First-principles data

Calculations on monoclinic La₂CdO₄ (space group C2/m, monoclinic) with DFT-r2SCAN yield an electrons per atom (filled shells, O 2p) of 4.9 and a band centre from the valence band top (filled shells, O 2p) of -1.30 eV.
Calculations on monoclinic Ag₅SbS₆ (space group C2/m, monoclinic) with DFT-r2SCAN yield an electrons per atom (filled shells, Ag 4d) of 9.7, a band centre from the Fermi level (filled shells, Ag 4d) of -3.84 eV, an electrons per atom (filled shells, Sb 5s) of 1.5, a band centre from the Fermi level (filled shells, Sb 5s) of -10.49 eV, an electrons per atom (filled shells, Sb 5p) of 2.4 and an electrons per atom (filled shells, S 3p) of 4.7.